Simulation summary

Q: What does r2SCAN give for Sr2Ta5O9 [P4/mmm, #123]?
A: The cell volume (16 atoms) is 206.1 Å³.

Task: estimate the LDA result for IrAl [P4/mmm, #123].
Answer: cell volume 26.19 Å³ and number of atoms in the cell 2

Q: What does PBEsol give for SrSn4SeS4 [Imm2, #44]?
A: The cell volume is 499.6 Å³ and the number of atoms in the cell is 20.

Task: estimate the r2SCAN+rVV10 result for TlCdFBr2 [P21/m].
Answer: cell volume (Z = 2) 267.3 Å³ and volume per atom 26.73 Å³

Q: What does PBEsol give for LuNiIn [P-62m, #189]?
A: The cell volume (Z = 3) is 167.3 Å³ and the volume per atom is 18.59 Å³.

Task: estimate the AM05 result for CoGa [P213, #198] (remark: doubtful).
Answer: cell volume (8 atoms) 94.87 Å³

Q: What does r2SCAN give for Mn2Fe10Pt2CoNi [Imm2, #44]?
A: The cell volume (32 atoms) is 399.2 Å³ and the volume per atom is 12.48 Å³.

Task: estimate the PET-MAD-S 1.6 (machine-learned potential) result for K2PdH6 [Fm-3m, #225].
Answer: cell volume (Z = 4) 527.8 Å³

Q: What does SevenNet-l3i5 (machine-learned potential) give for layered lithium titanium disulfide [P-3m1, #164]?
A: The cell volume is 64.03 Å³, the number of atoms in the cell is 4 and the volume per atom is 16.01 Å³.

Q: What does r2SCAN give for CsBC4N4 [I41/a, #88]?
A: The cell volume (Z = 4) is 819.2 Å³.

Q: What does r2SCAN give for TiV3Mo4 [P4/mmm, #123]?
A: The cell volume is 116.8 Å³ and the number of atoms in the cell is 8.

Q: What does r2SCAN give for CrCo3Ni2 [C2/m]?
A: The cell volume (24 atoms) is 264.5 Å³.

Q: What does r2SCAN+rVV10 give for Li4In2H [Cmmm, #65]?
A: The cell volume is 219.5 Å³ and the number of formula units Z is 2.

Task: estimate the PBEsol result for Ti2CuAl [P3m1, #156].
Answer: cell volume (4 atoms) 60.49 Å³ and volume per atom 15.12 Å³

Task: estimate the EAM (force field) result for Pd5Pt7Al4 [Amm2, #38] (remark: doubtful).
Answer: cell volume 477.1 Å³ and number of formula units Z 2

Task: estimate the PBE result for MgSnSTe [P4/mmm, #123].
Answer: cell volume (Z = 1) 104.3 Å³ and volume per atom 26.07 Å³